Crystal & Space group & System & Method & Result & observed \\
\hline
Sr2Rh4SbAs3 & P-4m2 & - & r²SCAN & energy above hull 70 meV/atom; cohesive energy 4.44 eV/atom; states at Fermi level 0.52 per eV per atom; unenhanced Sommerfeld coefficient 12.2 mJ/(mol K²); density 7.92 g/cm³; formation energy with spin-orbit coupling -0.791 eV/atom & - \\
AlB2 & P6/mmm & - & DFT-LDA & mean linear thermal expansion coefficient at 300 K 8.980 10⁻⁶/K; mean Grüneisen parameter at 300 K 1.637; heat capacity at constant pressure at 300 K 48.12 J/(mol K); entropy at 298.15 K 34.95 J/(mol K) & heat capacity = 43.64 J/(mol K) (298.15 K), standard entropy = 34.73 J/(mol K) (298.15 K) \\
MgIn4SnS8 & R3m & - & r²SCAN & isochoric heat capacity (50 K) 99 J/(mol K); isochoric heat capacity (100 K) 207 J/(mol K); isochoric heat capacity (200 K) 298 J/(mol K); isochoric heat capacity (298 K) 323 J/(mol K); isochoric heat capacity (600 K) 343 J/(mol K); isochoric heat capacity (1000 K) 347 J/(mol K) & - \\
AgFeSnSe4 & Imma & (001) biaxial strain, ε = +2% & PBEsol+DMFT & electronic heat capacity coefficient γ 40.544 mJ/(mol K²) & - \\
Ti2HfNbC4 & P4mm & on the lattice of Ti2TaNbC4 & PBEsol+DMFT & electronic heat capacity coefficient γ 4.408 mJ/(mol K²) & - \\
TaNbIn & I4mm & - & PBEsol+DMFT & electronic heat capacity coefficient γ 5.160 mJ/(mol K²) & - \\
Na8LiAl3F18 & P3 & - & a learned potential, harmonic, on a structure that the potential relaxed and DFT didn't & ratio of the lowest phonon gap's upper edge to its lower (1 if there is no gap) by a learned potential 1.17; zero-point energy by a learned potential 55.2 meV per atom; vibrational entropy at 298 K by a learned potential 687 J/(mol K) & - \\
HfCd & P4/nmm & - & r²SCAN & energy above hull 0.0 meV/atom; cohesive energy 3.81 eV/atom; states at Fermi level 0.50 per eV per atom; unenhanced Sommerfeld coefficient 2.38 mJ/(mol K²); density 11.34 g/cm³; formation energy with spin-orbit coupling -0.094 eV/atom & - \\
Sc2MnCuC & P4/mmm & - & r²SCAN & energy above hull 36 meV/atom; cohesive energy 4.93 eV/atom; states at Fermi level 0.40 per eV per atom; unenhanced Sommerfeld coefficient 4.70 mJ/(mol K²); density 4.71 g/cm³ & - \\
Ta3VSe8 & R-3m & - & r2SCAN+rVV10 & energy above hull 11 meV/atom; cohesive energy 5.22 eV/atom; states at Fermi level 0.35 per eV per atom; unenhanced Sommerfeld coefficient 9.8 mJ/(mol K²); density 7.50 g/cm³; formation energy with spin-orbit coupling -0.923 eV/atom & - \\
Ba4La2RuSbO12 & C2/m & - & r²SCAN & vibrational entropy (50 K) 60 J/(mol K); vibrational entropy (100 K) 178 J/(mol K); vibrational entropy (200 K) 384 J/(mol K); vibrational entropy (298 K) 538 J/(mol K); vibrational entropy (600 K) 854 J/(mol K); vibrational entropy (1000 K) 1100 J/(mol K) & - \\
MoWSi2C4 & P3m1 & - & PBEsol+DMFT & electronic heat capacity coefficient γ 8.048 mJ/(mol K²) & - \\